K$_{2}$LiSbBr$_{6}$ [R$\bar{3}$]; r2SCAN+rVV10; volume 31 A^3/atom
Rh$_{2}$SbTe$_{2}$ [P6$_{3}$/mmc]; r2SCAN+rVV10; unscreened plasma frequency 4.33 eV; root-mean-square Fermi velocity 6.34 ×10⁵ m/s; ρ$_{0}$ × λ 17.1 ×10⁻¹⁶ Ω m²; lowest Drude plasma frequency 3.20 eV; plasma frequency along the direction where it is highest 4.80 eV; ρ × λ (best axis) 13.8 ×10⁻¹⁶ Ω m²
Mg2TeSe [I-42d]; r2SCAN+rVV10; average on-site force constant of Mg 89 N/m; average on-site force constant of Te 99 N/m; average on-site force constant of Se 107 N/m
KCaBiI$_{6}$ [P312], -0.8% (0001) biaxial strain; DFT-r2SCAN; elastic strain energy 0.444 meV atom⁻¹; average in-plane stress (σ$_{xx}$ + σ$_{yy}$)/2 (tensile > 0) -0.190 GPa
BaGa$_{2}$H$_{2}$ [P$\bar{3}$m1]; DFT-r2SCAN; mean Bader basin volume V$_{Bader}$ of Ba 25.7 Å3; mean Bader basin volume V$_{Bader}$ of Ga 22.4 Å3; mean Bader basin volume V$_{Bader}$ of H 8.6 Å3
CsLaMnCl6 [P312]; r2SCAN+U+rVV10; electron effective mass m$_{n}$* (density of states) 32 m_0; N$_{c}$ at 300 K 4.6e+21 cm⁻³; energy separation to the next conduction band of the same spin 0.00 eV; separation between the spin-up and spin-down conduction band minima 0.02 eV; hole effective mass 17 m_0; effective hole mass for density of states calculations 10 m_0
C$_{16}$H$_{21}$NOTi [P$\bar{1}$]; r2SCAN+rVV10; ΔE(VB1–VB2) 0.02 eV
ordered VS$_{1.25}$Se$_{0.5}$Te$_{0.25}$ [P3m1]; rev-vdW-DF2; total magnetic moment per atom 0.3 Bohr magnetons per atom
Pb$_{4}$GeS$_{5}$ [I4], -2.4% (001) biaxial strain; PET-OMAD-S (machine-learned potential); volume 24 A^3/atom
PbHfGeO$_{5}$ [P$\bar{1}$], temperature: 300; DFT-r2SCAN; κ$_{L}$ along c at 300 K (r2SCAN-BTE) 2.02 W/m·K
film of Fm$\bar{3}$m Ir$_{2}$P(100) on Fm$\bar{3}$m LuS(100); r2SCAN+rVV10; work of separation (WoS) 3.98 J m-2; minimum interfacial distance 2.86 angstrom; Φ(Ir$_{2}$P) − Φ(LuS) 2.83 eV
BaMgAu$_{4}$Zn$_{2}$ [R$\bar{3}$m]; DFT-r2SCAN (remark: metallic, and in good metals electrons carry most of the heat); ratio of bulk to shear moduli (K/G) 3.17; longitudinal elastic wave velocity (v$_{l}$) 2.88 km/s; shear sound velocity 1.36 km/s; average sound velocity 1.53 km/s; Debye characteristic temperature 165 K; κ$_{ph}$,min 0.41 W/m·K
C$_{20}$H$_{18}$F$_{4}$N$_{2}$NiO$_{6}$ [P$\bar{1}$]; r2SCAN+rVV10; number of electrons in occupied 2p states per N atom 3.6; barycentre of the filled part of the N 2p band referenced to the valence band edge E$_{v}$ -4.84 eV; number of electrons in occupied 1s states per H atom 0.6; barycentre of the filled part of the H 1s band referenced to the valence band edge E$_{v}$ -5.81 eV; number of electrons in occupied 3d states per Ni atom 8.3; barycentre of the filled part of the Ni 3d band referenced to the valence band edge E$_{v}$ -1.30 eV
Fe$_{2}$Co$_{5}$ [C2/m]; DFT-r2SCAN; incompressibility 200 GPa
Na$_{3}$Mg$_{2}$MoO$_{6}$ [C2/m]; r2SCAN+U; E$_{hull}$ 12 meV atom⁻¹; ρ 3.96 g/cm3
AgBiSeS [P6$_{3}$mc]; r2SCAN+rVV10 (remark: has imaginary modes); maximum phonon frequency 301 1/cm